{"formula": "Pr₂O₂S (praseodymium oxysulphide)", "sg": "P3̄m1, trigonal", "case": "holes", "xc": "HSE06 hybrid DFT", "highest power factor over relaxation time (300 K) [×10¹⁰ W/(m K² s)]": 14, "highest power factor over relaxation time (600 K) [×10¹⁰ W/(m K² s)]": 30, "highest power factor over relaxation time (900 K) [×10¹⁰ W/(m K² s)]": 44}
{"formula": "NaGa₄I₅", "sg": "I4/m, tetragonal", "xc": "r²SCAN+rVV10", "energy above hull [meV/atom]": 100, "cohesive energy [eV/atom]": 2.56, "density [g/cm³]": 4.55, "formation energy with spin-orbit coupling [eV/atom]": -0.494}
{"formula": "Ti3Mo3Ge2Si", "sg": "P-62m", "xc": "r2SCAN meta-GGA", "resistivity at 300 K [μΩ cm]": 110.0}
{"formula": "ScSe₂", "sg": "Pnnm, orthorhombic", "xc": "r2SCAN meta-GGA", "net moment [μB per atom]": 0.00}
{"formula": "HfZr₃O₈", "sg": "I4̄2m, tetragonal", "case": "at T = 300 K", "xc": "r2SCAN meta-GGA", "median free path (heat carriers) [nm]": 1.6, "median speed (heat carriers) [km/s]": 3.5, "median lifetime (heat carriers) [ps]": 0.40}
{"formula": "C₃₁H₁₆BF₁₃N₂", "sg": "P1, triclinic", "xc": "r²SCAN+rVV10", "hole mass (at 23° from [10−1]) [m_e]": 5.1, "hole mass (at 6° from [111]) [m_e]": 9.7, "hole mass (at 18° from [1−11]) [m_e]": 11}
{"formula": "Cs₃BaPb₂Po(CO₃)₂F₃", "sg": "P3m1, trigonal", "xc": "PBE0", "theoretical band gap [eV]": 2.02}
{"formula": "Sr₄Te₃", "sg": "R3̄m, rhombohedral", "case": "-1% uniaxial strain parallel to [112̄0]", "xc": "HSE06 hybrid DFT", "volume [Å³ per atom]": 41.0}
{"formula": "Ba₆Au₅P", "sg": "Immm, orthorhombic", "xc": "r2SCAN meta-GGA", "states at Fermi level with spin-orbit coupling [per eV per atom]": 0.70}
{"formula": "B2 NiGa", "sg": "Pm3̄m, cubic", "xc": "r2SCAN meta-GGA", "interband ε2 (0.5 eV)": 0.83, "interband ε2 (0.75 eV)": 0.54, "interband ε2 (1 eV)": 1.1, "interband ε2 (1.25 eV)": 3.1, "interband ε2 (1.5 eV)": 4.3, "interband ε2 (2 eV)": 9.1}
{"formula": "BaHgCu₂P₂", "sg": "P3̄m1, trigonal", "xc": "SevenNet-0 (machine-learned potential)", "remark": "doubtful: it relaxed to a cell whose proportions differ from the given one's by over 8%", "energy of formation [eV per atom]": -0.28}
{"formula": "MnCo₀.₅Ni₀.₅Si", "sg": "Pnma, orthorhombic", "case": "random alloy", "xc": "r2SCAN meta-GGA", "mean nearest neighbour distances (Co–Si) [Å]": 2.25, "mean nearest neighbour distances (Ni–Si) [Å]": 2.26}